DFT results

1. Co₆PtSc₁₂ (Im3̄): r2SCAN electrons outside the atoms per formula unit 1.17
2. GeInSe₃ (R3̄), (0001)-oriented surface: r2SCAN surface energy 0.04 J/m²
3. trigonal Bi₂Ge₂Te₅: rev-vdW-DF2 volume 31.2 Å³ per atom
4. AgCrF₄ (P2₁/c): r2SCAN+U electron mass (along b) 1.6 m_e, electron mass (along c) 1.7 m_e